Within r2SCAN, orthorhombic CuGeNO in Pmc2₁, no. 26 is found to have a static εr of 8.1.

orthorhombic GeS₂Tl in Pnma, no. 62 was studied in r2SCAN+rVV10 shifted to the HSE06 gap, where its real part of the refractive index for E ∥ a at 589 nm equals 3.02, its real part of the refractive index for E ∥ b at 589 nm equals 2.87 and its refractive index along the c axis at 589 nm equals 3.12.

Within r2SCAN+rVV10 with HSE06 band edges, a bilayer with PtS₂ on top of MoSeTe (remark: this method failed a lab check: barrier for holes) is found to have a valence band offset (MoSeTe relative to PtS₂) of 1.782 eV.

β-Ga2Se3 in Cc was studied in r2SCAN, where its heat of formation equals -0.70 eV per atom. In experiments on Ga2Se3 (phase not stated), the formation enthalpy is -0.841 eV/atom (298 K, emf cell).

orthorhombic Co₂Hf₃Zr in Fmm2, no. 42 was studied in r2SCAN, where its heat of formation equals -0.20 eV per atom.

ZrAl3-type MgPd₃ was studied in r2SCAN, where its superconducting Tc (mu* = 0.10) equals 0.26 K and its superconducting Tc (mu* = 0.16) equals 0.00 K.

monoclinic Cd₂Hg₂Se₅Zn in Cm, no. 8 ((001) biaxial strain, ε = -1.5%) was studied in HSE06, where its cell volume per atom equals 27.5 A^3/atom.

triclinic C₁₇H₁₁NdO₁₁ in P1̄, no. 2 was studied in r2SCAN+rVV10, where its average Bader charge of Nd equals 2.37 e, its average Bader charge of H equals 0.24 e, its average Bader charge of C equals 0.51 e and its average Bader charge of O equals -1.25 e.